Simulation summary

| formula | space group | case | method | third- to second-order force ratio F_3/F_2 in percent at classical thermal displacements | four-phonon percentage of the total scattering rate of heat-carrying phonons | percentage contribution of tunneling to thermal conductivity |
|---|---|---|---|---|---|---|
| Na2MnCl4 | Pbam, orthorhombic | for T = 300 K | r2SCAN+U | 27 | 16 | 31 |
| TiVO4 | Pmn21 | at 600 K | r2SCAN+U | 21 | 13 | 15 |
| Mn3PdO8 | R-3m, rhombohedral | for T = 600 K | r2SCAN+U+rVV10 | 18 | 7 | 2 |
| orthorhombic AIS | - | for T = 300 K | DFT (r2SCAN) | 24 | 33 | 11 |